Calculated properties

Ba2Mn3As2O2 [I-4m2] | MACE-MPA-0 (machine-learned potential) | conventional cell volume: 377.9 Å³ | number of atoms in the cell: 18
OsReBr6 [P-31m] | r2SCAN | conventional cell volume: 237.6 Å³ | number of atoms in the cell: 8
K2Zn2SbAs [P-6m2] | r2SCAN+rVV10 | conventional cell volume: 169.0 Å³ | number of formula units Z: 1
anti-CdI2-type tantalum hemicarbide | r2SCAN | conventional cell volume: 41.40 Å³ | number of atoms in the cell: 3 | volume per atom: 13.80 Å³
Al4GaN5 [R-3m] | HSE06 | conventional cell volume (hexagonal axes): 252.5 Å³ | number of atoms in the cell: 30
CsNa2LaBr6 [R3] | r2SCAN | conventional cell volume (hexagonal axes, Z = 3): 1086 Å³
BiVC2 [R3m] | MACE-MPA-0+D3(BJ) (machine-learned potential) | conventional cell volume (hexagonal axes, 12 atoms): 185.2 Å³
Hf4SiGe3S4 [I-42m] | PBEsol | conventional cell volume (24 atoms): 400.1 Å³
iodine monobromide [P21/c] | HSE06+D3(BJ) (remark: doubtful: it relaxed to a cell whose proportions differ from the given one's by over 8%) | conventional cell volume (16 atoms): 580.5 Å³
ZrTeO5 [Amm2] | PET-OMAD-S (machine-learned potential) | conventional cell volume: 211.0 Å³ | number of atoms in the cell: 14
Ni3CuAl2 [P4/mmm] | TM | conventional cell volume (Z = 1): 68.15 Å³
AuTaS2 [P63/mmc] | r2SCAN | conventional cell volume (8 atoms): 148.5 Å³
Pt2In3 [P-3m1] | r2SCAN | conventional cell volume (Z = 1): 101.0 Å³ | volume per atom: 20.20 Å³
Ti5As3 [Pnma] | r2SCAN+rVV10 | conventional cell volume (Z = 4): 506.9 Å³ | volume per atom: 15.84 Å³
MgS2 [Pnma] | r2SCAN | conventional cell volume: 237.8 Å³ | number of formula units Z: 4
TiRu3B2 [Pmc21] | r2SCAN | conventional cell volume (36 atoms): 404.3 Å³
InGa3Al2Sb6 [Cm] | PET-OMAD-S (machine-learned potential) | conventional cell volume: 712.5 Å³ | number of atoms in the cell: 24 | volume per atom: 29.69 Å³
L10 TiGa [P4/mmm] | PW91 | conventional cell volume: 31.52 Å³ | number of formula units Z: 1
Ag6ZrSnSe8 [Amm2] | HSE06 | conventional cell volume: 883.4 Å³ | number of formula units Z: 2 | volume per atom: 27.60 Å³
cadmium [R-3m] | PBEsol | conventional cell volume (hexagonal axes): 63.31 Å³ | number of atoms in the cell: 3
CoCuAl2 [P4/mmm] | MACE-MPA-0 (machine-learned potential) | conventional cell volume: 49.09 Å³ | number of formula units Z: 1
Hg3ZnS2Se2 [P3m1] | Stillinger-Weber (force field) | conventional cell volume: 201.0 Å³ | number of formula units Z: 1
Cu2SiSe3 [Imm2] | r2SCAN+SOC | conventional cell volume (12 atoms): 248.6 Å³ | volume per atom: 20.72 Å³
Zr3Ta6PbSnC7 [P3m1] | r2SCAN | conventional cell volume: 248.4 Å³ | number of atoms in the cell: 18
Mn3Mo [Immm] | r2SCAN (remark: doubtful) | conventional cell volume: 115.2 Å³ | number of formula units Z: 2
zinc thioaluminate [P-42m] | PBEsol | conventional cell volume: 140.6 Å³ | number of formula units Z: 1 | volume per atom: 20.09 Å³
lanthanum [P6/mmm] | r2SCAN+rVV10 | conventional cell volume: 108.6 Å³ | number of atoms in the cell: 3
W3Sn [Pm-3n] | MACE-MPA-0 (machine-learned potential) | conventional cell volume: 132.9 Å³ | number of atoms in the cell: 8
L-antimony(III) oxyfluoride | rev-vdW-DF2 | conventional cell volume (12 atoms): 209.4 Å³
AgMgGaSe3 [Cc] | r2SCAN | conventional cell volume: 611.8 Å³ | number of atoms in the cell: 24
NbWSe4 [P-6m2] | LDA | conventional cell volume: 121.9 Å³ | number of atoms in the cell: 6
BOS [Pm] | r2SCAN+rVV10 | conventional cell volume: 41.79 Å³ | number of formula units Z: 1